Calculations on distorted infinite-layer CaFeO$_2$ with the RPA on formation and cohesion (on r2SCAN's orbitals) (remark: from ferromagnetic bcc Fe and O2 molecules) yield a formation energy by the RPA of -2.28 eV per atom. With the RPA on formation and cohesion (on r2SCAN's orbitals), we obtain for CaIn$_6$Ni$_4$ (space group I$\bar{4}$2m) (remark: from fcc In) a formation energy by the RPA of -0.27 eV per atom. With the RPA on formation and cohesion (on r2SCAN's orbitals), we obtain for SrHfAs2 (space group R-3m) (remark: from grey As) a formation energy by the RPA of -1.22 eV per atom. Calculations on CsHg$_8$ (space group I4/mmm) with the RPA on formation and cohesion (on r2SCAN's orbitals) yield a formation energy by the RPA of -0.15 eV per atom. With the RPA on formation and cohesion (on r2SCAN's orbitals), we obtain for AlGe$_5$ (space group Imm2) a formation energy by the RPA of 0.09 eV per atom and a cohesive energy by the RPA of 3.67 eV per atom. With the RPA on formation and cohesion (on r2SCAN's orbitals), we obtain for lithium scandium tetrafluoride (space group Pbcn) a formation energy by the RPA of -3.83 eV per atom and a cohesive energy by the RPA of 5.21 eV per atom. Calculations on CaGa3 (space group Pm-3m) with the RPA on formation and cohesion (on r2SCAN's orbitals) yield a formation energy by the RPA of -0.25 eV per atom and a cohesive energy by the RPA of 2.68 eV per atom.